Calculated properties

rev-vdW-DF2 predicts that Mg₂Ga₂Se₄S (No. 164) has a unit-cell volume of 206.5 Å³, a number of atoms in the cell of 9 and a volume per atom of 22.95 Å³.
GGA-PBEsol gives Ca₃Ga₂O₆ (No. 139) a cell volume of 267.5 Å³, a number of formula units Z of 2 and a volume per atom of 12.16 Å³.
AM05 predicts that GeSi₃O₈ (No. 81) has a unit cell volume of 188.5 Å³ and a number of formula units Z of 1.
PBE+U predicts that Eu₄Pd₁₃Au₉ (No. 187) has a conventional cell volume (26 atoms) of 535.1 Å³.